Q: What does r2SCANh give for BCuS2 (space group No. 26)?
A: The unit cell volume is 113.0 Å³, the number of formula units Z is 2 and the volume per atom is 14.13 Å³.

Q: What does DFT (PBEsol) give for Co2Sc2Zn (space group No. 71)?
A: The volume of the unit cell is 150.9 Å³ and the number of formula units Z is 2.

Task: estimate the r2SCAN+U result for IrO4V (space group No. 63).
Answer: conventional cell volume (24 atoms) 296.4 Å³

Task: estimate the revPBE result for C2TaZr (space group No. 123).
Answer: unit cell volume (Z = 1) 48.50 Å³

Task: estimate the DFT (r2SCAN) result for Rb2Te3 (space group No. 36).
Answer: conventional cell volume 844.0 Å³ and number of formula units Z 4

Q: What does DFT (r2SCAN) give for CuPtRh (space group No. 156)?
A: The unit cell volume is 82.32 Å³, the number of formula units Z is 2 and the volume per atom is 13.72 Å³.

Q: What does r2SCAN+D4 give for C15 Ir2Nd?
A: The unit cell volume is 443.5 Å³, the number of atoms in the cell is 24 and the volume per atom is 18.48 Å³.

Q: What does r2SCAN+rVV10 give for CuMoS2 (space group No. 147)?
A: The unit-cell volume (Z = 12) is 773.3 Å³ and the volume per atom is 16.11 Å³.

Task: estimate the r2SCAN+rVV10 result for Br6CuKSb (space group No. 5).
Answer: conventional cell volume (Z = 2) 589.0 Å³

Q: What does DFT-LDA give for TaZr (space group No. 123)?
A: The unit cell volume (2 atoms) is 38.19 Å³.

Task: estimate the hybrid DFT (HSE06) result for PbTa2 (space group No. 139).
Answer: cell volume 117.7 Å³, number of formula units Z 2 and volume per atom 19.62 Å³

Task: estimate the SCAN+rVV10 result for La2Si2O7 (space group C2/m).
Answer: conventional cell volume (Z = 2) 318.7 Å³

Q: What does DFT (PBEsol) give for La2PbSb2SeTe2 (space group No. 129)?
A: The cell volume V (16 atoms) is 473.9 Å³.

Q: What does rVV10 give for CO2 (space group No. 15)?
A: The unit cell volume is 182.0 Å³, the number of atoms in the cell is 12 and the volume per atom is 15.16 Å³.

Task: estimate the r2SCAN+rVV10 result for WOSe (space group P312).
Answer: cell volume 1185 Å³, number of formula units Z 24 and volume per atom 16.46 Å³

Q: What does PET-MAD-S 1.6+D3(BJ) (machine-learned potential) give for NaYF4 (space group R-3m)?
A: The conventional cell volume (hexagonal axes) is 244.9 Å³, the number of formula units Z is 3 and the volume per atom is 13.61 Å³.

Q: What does r2SCAN+rVV10 give for CsCl-type PdYb?
A: The conventional cell volume (2 atoms) is 40.78 Å³ and the volume per atom is 20.39 Å³.

Task: estimate the DFT (r2SCAN) result for KLiO6V2 (space group No. 15).
Answer: conventional cell volume 611.2 Å³ and number of formula units Z 4

Q: What does optB88-vdW give for RbK2H2F (space group I4/mmm)?
A: The conventional cell volume is 256.4 Å³ and the number of formula units Z is 2.

Task: estimate the DFT (r2SCAN) result for Hf2Mo2C3 (space group R-3m).
Answer: volume of the unit cell (hexagonal axes) 260.8 Å³ and number of atoms in the cell 21

Task: estimate the r2SCAN+rVV10 result for Ag2CdS3SiTe (space group No. 8).
Answer: unit cell volume (Z = 2) 379.8 Å³

Task: estimate the EAM (force field) result for PtAgCu2 (space group R-3m).
Answer: volume of the unit cell (hexagonal axes, 24 atoms) 331.6 Å³ and volume per atom 13.82 Å³

Task: estimate the hybrid DFT (HSE06) result for Ba2F2Fe2OS2 (space group No. 139).
Answer: conventional cell volume (Z = 2) 328.2 Å³ and volume per atom 18.24 Å³

Task: estimate the DFT (r2SCAN) result for Co2Cu2MoTi3 (space group No. 99).
Answer: conventional cell volume 107.1 Å³, number of atoms in the cell 8 and volume per atom 13.39 Å³

Q: What does optB88-vdW give for AlHfPd (space group No. 216)?
A: The volume of the conventional unit cell (Z = 4) is 237.7 Å³.

Task: estimate the DFT-LDA result for Ag3K3Sb2 (space group No. 166).
Answer: volume of the unit cell (hexagonal axes) 677.9 Å³ and number of formula units Z 3

Q: What does PBE+U give for Ca3Fe2O5 (space group Immm)?
A: The unit cell volume (20 atoms) is 262.6 Å³.

Task: estimate the DFT (PBE) result for Li7Si3 (space group No. 12).
Answer: conventional cell volume (40 atoms) 594.4 Å³

Task: estimate the DFT (r2SCAN) result for NaCr3S5 (space group C2/m).
Answer: unit cell volume 669.6 Å³ and number of atoms in the cell 36

Task: estimate the DFT (PBEsol) result for La2PtSb2 (space group No. 194).
Answer: unit cell volume 282.3 Å³ and number of atoms in the cell 10

Q: What does HISS give for Cd2MnS3 (space group P63mc) (remark: not the ground state)?
A: The unit-cell volume is 291.6 Å³, the number of formula units Z is 2 and the volume per atom is 24.30 Å³.

Q: What does PET-OMat-S (machine-learned potential) give for sinoite (N2OSi2)?
A: The cell volume V is 243.2 Å³, the number of formula units Z is 4 and the volume per atom is 12.16 Å³.